Q: What does r2SCAN+U give for Li2Mn(AsO4)(CO3) [P21/m]?
A: The energy above hull is 39 meV/atom and the density is 3.17 g/cm³.

Q: What does HSE06 with r2SCAN's spin-orbit shift give for LaOBr on MoO3?
A: The calculated lower sheet's gap is 3.04 eV and the calculated upper sheet's gap is 5.54 eV.

Task: estimate the GGA-PBEsol result for NbLu3O7 [Pnma].
Answer: lowest optical phonon at the zone centre (negative if imaginary) 40.85 cm⁻¹, mean electronic relative permittivity 4.972 and long-wavelength refractive index (mean over directions) 2.230

Q: What does r²SCAN give for Fe2Co13 [P-1]?
A: The electrons per atom (filled shells, Fe 3d) is 6.7, the band centre from the Fermi level (filled shells, Fe 3d) is -3.02 eV, the electrons per atom (filled shells, Co 3d) is 7.8 and the band centre from the Fermi level (filled shells, Co 3d) is -2.88 eV.

Task: estimate the r²SCAN result for Ca4Pt2N [I4/mmm].
Answer: states at Fermi level with spin-orbit coupling 0.47 per eV per atom and cohesive energy with spin-orbit coupling 4.13 eV/atom

Q: What does r²SCAN give for Au3Nb12Ta [Pmmm]?
A: The reflectance (450 nm) is 62 %, the reflectance (550 nm) is 64 %, the reflectance (633 nm) is 66 % and the reflectance (650 nm) is 66 %.

Task: estimate the HSE result for IrNi3Co3 [P6_3/m].
Answer: calculated band gap 0.00 eV

Q: What does MS2 give for L12 CrPt3 [Pm-3m]?
A: The spin moment of Cr is 2.71 μB and the spin moment of Pt is 0.02 μB.
In experiments on it, the ordered moment is 2.22 μB (for Cr, 300 K, ordered alloy) and the ordered moment is 0.27 μB (Cu3Au type, for Pt, ordered state).

Q: What does r2SCAN+rVV10 give for diamminedichloroplatinum(II) [P-1]?
A: The electron effective mass is 1.80 electron masses.

Q: What does r2SCAN with HSE06 band edges give for interstitial hydrogen (H_i) in Hf2N2Se [P6_3/mmc] (growth conditions giving the lowest defect formation energy)?
A: The formation energy with Fermi level in mid gap is 1.42 eV.

Task: estimate the r²SCAN result for scheelite-type yttrium orthovanadate.
Answer: formation energy -3.31 eV per atom

Q: What does r2SCAN+rVV10 give for In2NbCl6 [P21/c]?
A: The magnetic moment is 0.00 μB per atom.

Q: What does r2SCAN+rVV10 give for CaSe2 [C2/c]?
A: The nearest neighbours (Se–Se) is 2.44 Å and the nearest neighbours (Ca–Se) is 3.00 Å.

Task: estimate the r2SCAN with HSE06 band edges result for a copper-on-germanium antisite defect (Cu_Ge) in Cu6BaGe2S8 [Pbcm] (4c site at fractional coordinates (0.01, 0.25, 0), growth optimized for forming this defect).
Answer: formation energy with Fermi level at valence band top (charge -3) 4.83 eV

Q: What does r2SCAN+rVV10 give for TlCl3 [C2/m]?
A: The electrons per atom (filled shells, Tl 6s) is 1.0, the band centre from the valence band top (filled shells, Tl 6s) is -5.38 eV, the electrons per atom (filled shells, Tl 6p) is 1.3, the electrons per atom (filled shells, Cl 3p) is 5.3 and the band centre from the valence band top (filled shells, Cl 3p) is -1.11 eV.

Task: estimate the r²SCAN result for V4SnGeC2 [P-6m2].
Answer: reflectance (450 nm) 46 %, reflectance (550 nm) 52 %, reflectance (633 nm) 50 % and reflectance (650 nm) 50 %